| compound | space group | theory | shortest N–neighbor distance in the first coordination shell [Å] | longest N bond length in the first coordination shell [Å] |
|---|---|---|---|---|
| Ga5AlN6 | Cm, No. 8 | DFT-PBE | 1.905 | 1.990 |
| HfZrCN | P21/m, No. 11 | DFT-PBEsol | 2.272 | 2.329 |